MnS<sub>6</sub>Br<sub>2</sub> (space group C2/m, No. 12) was studied in r2SCAN+rVV10 shifted to the HSE06 gap, where its static index of refraction (electronic only) equals 2.28, its electronic part of the relative permittivity (ε<sub>el</sub>) equals 5.22, its real part of the complex refractive index at 589 nm equals 2.41, its long-wavelength refractive-index anisotropy equals 0.312, its 589 nm birefringence equals 0.371 and its reciprocal dispersive power equals 13. Within r2SCAN shifted to the HSE06 gap, ordered AuBSe<sub>1.5</sub>S<sub>0.5</sub> (space group C2, No. 5) is found to have a static index of refraction (electronic only) of 3.09, an electronic part of the relative permittivity (ε<sub>el</sub>) of 9.55, a real part of the complex refractive index at 589 nm of 3.49, a long-wavelength refractive-index anisotropy of 0.192, a 589 nm birefringence of 0.245 and a direct absorption onset at α = 1 μm⁻¹ of 2.33 eV. Within r2SCAN shifted to the HSE06 gap, CuSeO<sub>3</sub> (space group Pbca, No. 61) is found to have a static index of refraction (electronic only) of 2.02, an electronic part of the relative permittivity (ε<sub>el</sub>) of 4.07, a real part of the complex refractive index at 589 nm of 2.09, a long-wavelength refractive-index anisotropy of 0.302, a 589 nm birefringence of 0.360 and a reciprocal dispersive power of 16. CdZnTe2 (space group P-4m2) was studied in r2SCAN+rVV10 shifted to the HSE06 gap, where its static index of refraction (electronic only) equals 2.71, its electronic part of the relative permittivity (ε<sub>el</sub>) equals 7.35, its real part of the complex refractive index at 589 nm equals 3.07, its long-wavelength refractive-index anisotropy equals 0.011, its 589 nm birefringence equals 0.039 and its direct absorption onset at α = 1 μm⁻¹ equals 1.88 eV. NaBa2ReN4 (space group P21/m) was studied in r2SCAN shifted to the HSE06 gap, where its static index of refraction (electronic only) equals 2.28, its electronic part of the relative permittivity (ε<sub>el</sub>) equals 5.19, its real part of the complex refractive index at 589 nm equals 2.39, its long-wavelength refractive-index anisotropy equals 0.070, its 589 nm birefringence equals 0.092 and its reciprocal dispersive power equals 15. Within r2SCAN+U shifted to the HSE06 gap, MnTi<sub>2</sub>GeO<sub>6</sub> (space group R3, No. 146) is found to have a static index of refraction (electronic only) of 2.46, an electronic part of the relative permittivity (ε<sub>el</sub>) of 6.03, a real part of the complex refractive index at 589 nm of 2.72, a long-wavelength refractive-index anisotropy of 0.115, a 589 nm birefringence of 0.143 and a direct absorption onset at α = 1 μm⁻¹ of 2.60 eV. Within r2SCAN+rVV10 shifted to the HSE06 gap, NaTlPu2Cl8 (space group P2/m) is found to have a static index of refraction (electronic only) of 1.73, an electronic part of the relative permittivity (ε<sub>el</sub>) of 3.00, a real part of the complex refractive index at 589 nm of 1.76, a long-wavelength refractive-index anisotropy of 0.072, a 589 nm birefringence of 0.078 and a reciprocal dispersive power of 41. NaBr·2H2O (space group P21/c) was studied in r2SCAN+rVV10 shifted to the HSE06 gap, where its static index of refraction (electronic only) equals 1.56, its electronic part of the relative permittivity (ε<sub>el</sub>) equals 2.42, its real part of the complex refractive index at 589 nm equals 1.57, its long-wavelength refractive-index anisotropy equals 0.008, its 589 nm birefringence equals 0.010 and its reciprocal dispersive power equals 44. As measured, NaBr·2H2O (P21/c) has a refractive index of 1.5252 (at 589 nm, greatest principal value).